{"compound": "V2Os6C", "space_group": "P-3m1", "method": "r2SCAN meta-GGA", "density [g/cm³]": 18.09, "energy above competing phases [meV/atom]": 22, "cohesive energy [eV/atom]": 7.50, "states at Fermi level [per eV per atom]": 0.54}
{"compound": "CsDyBi2Se5", "space_group": "Pnma", "method": "r2SCAN+rVV10", "density [g/cm³]": 6.50, "energy above competing phases [meV/atom]": 2}
{"compound": "ZrTaNbMoS8", "space_group": "Pm", "system": "2:2 superlattice", "method": "r2SCAN+D3(BJ)", "density [g/cm³]": 5.020, "mean distance to the nearest neighbour [Å]": 2.455, "lattice constant a [Å]": 5.814, "lattice constant b [Å]": 3.344, "lattice constant c [Å]": 24.41, "β of the conventional cell [°]": 90.11}
{"compound": "ordered W0.5Mo0.5O3", "space_group": "P21/c", "method": "r2SCAN+U", "density [g/cm³]": 5.83, "energy above competing phases [meV/atom]": 4}
{"compound": "melt-quenched amorphous SiLaAlOx (Si:La:Al = 57:38:5)", "method": "r2SCAN+rVV10", "remark": "a learned potential made the glass", "density [g/cm³]": 4.148, "Young's modulus [GPa]": 70.9, "mean coordination of the cations": 5.18, "mean bond length [Å]": 2.096, "formation energy [eV/atom]": -3.32}
{"compound": "amorphous B67Si23La10 oxide", "method": "r2SCAN+rVV10", "remark": "a learned potential made the glass", "density [g/cm³]": 2.602, "Young's modulus [GPa]": 40.394, "mean coordination of the cations": 3.709, "mean bond length [Å]": 1.667, "formation energy [eV/atom]": -2.761}
{"compound": "Li4CaZn", "space_group": "Cmmm", "method": "r2SCAN meta-GGA", "density [g/cm³]": 1.69, "energy above competing phases [meV/atom]": 42, "cohesive energy [eV/atom]": 1.69, "states at Fermi level [per eV per atom]": 0.54}
{"compound": "Rb2TlSbBr6", "space_group": "Fm-3m", "method": "r2SCAN+rVV10", "density [g/cm³]": 4.10, "energy above competing phases [meV/atom]": 74, "cohesive energy [eV/atom]": 2.79}
{"compound": "Li3DyP2", "space_group": "P-3m1", "method": "r2SCAN meta-GGA", "density [g/cm³]": 4.24, "energy above competing phases [meV/atom]": -3}
{"compound": "MgGe3O4", "space_group": "I4mm", "method": "r2SCAN+rVV10", "density [g/cm³]": 4.569, "mean distance to the nearest neighbour [Å]": 2.001, "lattice constant a [Å]": 5.105, "lattice constant c [Å]": 8.537, "mean distance from Ge to its 4 nearest neighbours [Å]": 2.040}
{"compound": "Mg2ZnAs2", "space_group": "P21/m", "method": "r2SCAN meta-GGA", "density [g/cm³]": 4.30, "energy above competing phases [meV/atom]": 17, "cohesive energy [eV/atom]": 2.72}
{"compound": "Hf2OsZn", "space_group": "P4/mmm", "method": "r2SCAN meta-GGA", "density [g/cm³]": 14.67, "cohesive energy [eV/atom]": 6.10, "states at Fermi level [per eV per atom]": 0.126}